compound, space group, system, method, median mean free path (MFP) of heat-conducting phonons [nm], median speed of heat-carrying phonons [km/s], median lifetime of heat-carrying phonons [ps]
Ba₂SrTeO₆, C2/m, at 300 K, r2SCAN, 1.7, 1.9, 1.0
Ag₄GeP₁₀, R3m, at 600 K, r2SCAN, 22, 2.4, 6.0
FeB-type manganese monoboride, Pnma, at 600 K, r2SCAN, 56, 4.7, 11
Mg₅SeS₄, I4/mmm, at 600 K, r2SCAN, 19, 3.8, 5.7
MgZn₄Se₅, P3m1, at 300 K, r2SCAN, 84, 2.1, 42
rhombohedral barium metatitanate, -, at 600 K, r2SCAN, 11, 3.3, 2.8
Ca₃Al₃SbSi₂O₁₄, P321, at 600 K, r2SCAN, 0.69, 2.0, 0.36
GeO2, Pna21, at 300 K, r2SCAN, 18, 2.7, 7.1
BaMnIrO6, P312, at 300 K, r2SCAN+U, 23, 2.2, 10
Ba3Nb2O2(PO4)4, P-1, at 300 K, r2SCAN, 2.3, 2.0, 1.4
MgB12C2, C2/c, at 300 K, r2SCAN, 130, 7.7, 18
copper iron tin sulphide, P-42m, at 300 K, r2SCAN, 140, 2.3, 57